Simulation summary

With r2SCAN, we obtain for rock salt zirconium nitride a volume of the conventional unit cell (Z = 4) of 96.48 Å³ and a volume per atom of 12.06 Å³.
With optB86b-vdW, we obtain for hexagonal KNbTe₂ [P6₃/mmc] a volume of the conventional unit cell of 222.0 Å³ and a number of formula units Z of 2.
With rev-vdW-DF2, we obtain for monoclinic AlSBr [C2/m] a volume of the conventional unit cell (Z = 4) of 308.1 Å³.
Calculations on L10 VRh with PBEsol yield a volume of the conventional unit cell of 26.39 Å³ and a number of formula units Z of 1.
With PBEsol, we obtain for trigonal PtSi₄C₄Sn [P3m1] a volume of the conventional unit cell (10 atoms) of 126.5 Å³.
With r2SCAN, we obtain for tetragonal MnFePd₆ [P4/mmm] a volume of the conventional unit cell of 116.7 Å³ and a number of formula units Z of 1.
Calculations on tetragonal CuHg₂AlTe₄ [I4̄2m] with MACE-MPA-0 (machine-learned potential) yield a volume of the conventional unit cell (16 atoms) of 523.1 Å³.
Calculations on tetragonal BaIr₂Sn₂ [I4/mmm] with r2SCAN yield a volume of the conventional unit cell (10 atoms) of 233.0 Å³.
With PBEsol, we obtain for orthorhombic Na₃BrI₂ [Imm2] a volume of the conventional unit cell (12 atoms) of 488.9 Å³ and a volume per atom of 40.74 Å³.
With r2SCAN, we obtain for CuMg2V2O8 [P21/c] a volume of the conventional unit cell of 287.3 Å³ and a number of formula units Z of 2.
Calculations on 3C-silicon carbide with PBEsol yield a volume of the conventional unit cell of 82.70 Å³ and a number of formula units Z of 4.
Calculations on PbSO3 [Pnma] with SevenNet-l3i5 (machine-learned potential) yield a volume of the conventional unit cell of 310.3 Å³ and a number of formula units Z of 4.
With r2SCAN, we obtain for Ba2Zn2In [Cmmm] a volume of the conventional unit cell of 325.5 Å³, a number of formula units Z of 2 and a volume per atom of 32.55 Å³.
With PBE+D3(BJ), we obtain for AlBAs2 [Amm2] a volume of the conventional unit cell (24 atoms) of 482.4 Å³.
Calculations on α-tantalum with LAK yield a volume of the conventional unit cell (2 atoms) of 37.93 Å³.
With MACE-MPA-0 (machine-learned potential), we obtain for rhombohedral Cd₇S₅SeTe [R3m] a volume of the conventional unit cell (hexagonal axes) of 937.2 Å³ and a number of formula units Z of 3.
With rVV10, we obtain for orthorhombic GeH₃Cl (chlorogermane) [Cmc2₁] a volume of the conventional unit cell (20 atoms) of 309.3 Å³.
Calculations on Sr2ZrPbO6 [Amm2] with r2SCAN yield a volume of the conventional unit cell of 295.0 Å³, a number of formula units Z of 2 and a volume per atom of 14.75 Å³.
With PET-OMAD-S (machine-learned potential), we obtain for Cd4SSeTe2 [P3m1] a volume of the conventional unit cell of 482.7 Å³ and a number of formula units Z of 2.
With rVV10, we obtain for triclinic C₁₂H₂₄N₂Se₂ [P1̄] a volume of the conventional unit cell (Z = 1) of 364.1 Å³.
With r2SCAN+D3(BJ), we obtain for triclinic Hf₄S₄TeSe₃ [P1] a volume of the conventional unit cell of 296.2 Å³, a number of formula units Z of 1 and a volume per atom of 24.68 Å³.
With PBEsol, we obtain for monoclinic GaAlSe₃ [Cm] a volume of the conventional unit cell (Z = 4) of 439.9 Å³.
With WC, we obtain for cubic RuCuAl₂ [Fm3̄m] a volume of the conventional unit cell of 208.7 Å³, a number of atoms in the cell of 16 and a volume per atom of 13.04 Å³.
Calculations on monoclinic ordered ZnS₀.₅Se₀.₂₅Te₀.₂₅ [C2/m] with PET-OMat-S (machine-learned potential) yield a volume of the conventional unit cell of 309.7 Å³ and a number of atoms in the cell of 16.
With r2SCAN, we obtain for RhPdSi [Pnma] a volume of the conventional unit cell (Z = 4) of 165.4 Å³.
Calculations on Zr6AlGa2N3 [C2/m] with SevenNet-0 (machine-learned potential) yield a volume of the conventional unit cell (24 atoms) of 397.8 Å³.
With r2SCAN+U, we obtain for monoclinic CdFeOCl₃ [P2/m] a volume of the conventional unit cell (Z = 2) of 336.4 Å³.
With r2SCAN+D4, we obtain for trigonal HfSeS [P3m1] a volume of the conventional unit cell (Z = 1) of 72.72 Å³.
Calculations on orthorhombic Mg₃HgF₈ [Pmmm] with PBEsol yield a volume of the conventional unit cell of 150.6 Å³ and a number of formula units Z of 1.
With vdW-DF-cx, we obtain for Li4CaMgSn2 [R-3m] a volume of the conventional unit cell (hexagonal axes, 24 atoms) of 477.0 Å³.
With PBEsol, we obtain for rhombohedral AgNi₂IO₆ [R3] (remark: not the ground state) a volume of the conventional unit cell (hexagonal axes, 30 atoms) of 340.6 Å³.
With PBE, we obtain for trigonal NiPt₂Zn₃Sb₃ [P3m1] a volume of the conventional unit cell (Z = 1) of 175.9 Å³ and a volume per atom of 19.54 Å³.